Calculations on MgZr2Pd9 (No. 123) with DFT-r2SCAN yield a mean Bader charge (Mg) of 1.60 e, a mean Bader charge (Zr) of 1.81 e and a mean Bader charge (Pd) of -0.58 e.

Calculations on K3Sr2PaTe6 (No. 12) with r2SCAN+rVV10 yield a mean Bader charge (K) of 0.80 e, a mean Bader charge (Sr) of 1.47 e, a mean Bader charge (Pa) of 1.98 e and a mean Bader charge (Te) of -1.22 e.

Calculations on Mg2Ni2Ga (No. 71) with DFT-r2SCAN yield a mean Bader charge (Mg) of 1.56 e, a mean Bader charge (Ni) of -1.36 e and a mean Bader charge (Ga) of -0.40 e.

With DFT-r2SCAN, we obtain for ZrNbNi2Ge4 (No. 99) a mean Bader charge (Zr) of 1.54 e, a mean Bader charge (Nb) of 1.12 e, a mean Bader charge (Ni) of -0.24 e and a mean Bader charge (Ge) of -0.55 e.

With DFT-r2SCAN, we obtain for TmNi2B2C (No. 139) a mean Bader charge (Tm) of 1.82 e, a mean Bader charge (Ni) of -0.13 e, a mean Bader charge (B) of 0.49 e and a mean Bader charge (C) of -2.54 e.

With r2SCAN+rVV10, we obtain for NiAs-type ScTe (No. 194) a mean Bader charge (Sc) of 1.47 e and a mean Bader charge (Te) of -1.47 e.

With DFT-r2SCAN, we obtain for PrNiZn (No. 189) a mean Bader charge (Pr) of 1.29 e, a mean Bader charge (Ni) of -0.97 e and a mean Bader charge (Zn) of -0.32 e.

Calculations on V2Co3Pt (Cmmm) with DFT-r2SCAN yield a mean Bader charge (V) of 1.03 e, a mean Bader charge (Co) of -0.30 e and a mean Bader charge (Pt) of -1.17 e.

With DFT-r2SCAN, we obtain for ZnBe2F6 (C2/c) a mean Bader charge (Zn) of 1.54 e, a mean Bader charge (Be) of 1.79 e and a mean Bader charge (F) of -0.85 e.

With r2SCAN+U, we obtain for Li9Fe3O2F14 (No. 2) a mean Bader charge (Li) of 0.91 e, a mean Bader charge (Fe) of 2.03 e, a mean Bader charge (O) of -1.29 e and a mean Bader charge (F) of -0.84 e.

Calculations on Tm2Ni2Sn (No. 127) with DFT-r2SCAN yield a mean Bader charge (Tm) of 1.48 e, a mean Bader charge (Ni) of -1.07 e and a mean Bader charge (Sn) of -0.82 e.

With DFT-r2SCAN, we obtain for V3Ni5Sb5 (No. 5) a mean Bader charge (V) of 1.12 e, a mean Bader charge (Ni) of -0.62 e and a mean Bader charge (Sb) of -0.05 e.